First-principles data

| Formula | Symmetry | Method | Energy above the convex hull [meV atom⁻¹] | Cohesion energy [eV atom⁻¹] | N(EF) [per eV per atom] | Bare Sommerfeld coefficient [mJ/(mol K²)] | Density [g/cm³] | SOC-corrected formation energy [eV atom⁻¹] |
|---|---|---|---|---|---|---|---|---|
| tetragonal In₄Au₃PdBa₂ | P4̄m2 | r²SCAN | 10 | 3.46 | 0.53 | 12.4 | 9.15 | -0.669 |